Computed values

Calculations on the SrSnO3/SrZrO3 interface grown on SrSnO3(001) with a dielectric-dependent hybrid + spin-orbit coupling (remark: this method failed a lab check: barrier for electrons) yield a conduction band offset ΔEc (positive if lower in SrSnO3) of 1.73 eV.
Calculations on monoclinic Ti8C3N2 in C2/m with r²SCAN yield a N-site Vzz of 0.58 ×10²¹ V/m², a nitrogen electric field gradient (EFG) asymmetry parameter of 0.72, a modulus of the nitrogen nuclear quadrupole coupling e²Qq/h of 0.287 MHz and a highest nuclear quadrupole resonance frequency of nitrogen of 0.267 MHz.
Calculations on tetragonal CuRhHf4 in P4/mmm with r²SCAN yield a Fermi-level density of states g(EF) in the presence of SOC of 0.56 per eV per atom and a cohesive energy including spin-orbit coupling of 5.94 eV atom⁻¹.
Calculations on C14 Mg2Y in P6_3/mmc with r²SCAN yield a bulk resistivity at room temperature of 40 micro-ohm cm.
Calculations on cubic GaAuAgSc in F-43m with r²SCAN yield an average net Bader charge per Sc atom of 1.61 e, an average net Bader charge per Ag atom of -0.51 e, an average net Bader charge per Au atom of -1.25 e and an average net Bader charge per Ga atom of 0.15 e.
Calculations on monoclinic ZrSrK2Te4 in P2/m with r2SCAN+rVV10 yield a me* of 0.56 m₀.
With r²SCAN, we obtain for ScZr2N3 in P-3m1 an average net Bader charge per Sc atom of 1.81 e, an average net Bader charge per Zr atom of 2.02 e and an average net Bader charge per N atom of -1.95 e.
Calculations on monoclinic RuCo5La12 in C2/m with r2SCAN+rVV10 yield a La-5d N(EF) per eV per La atom of 1.03, a La-4f N(EF) per eV per La atom of 0.087, a Co-3d N(EF) per eV per Co atom of 0.27 and a Ru-4d N(EF) per eV per Ru atom of 0.24.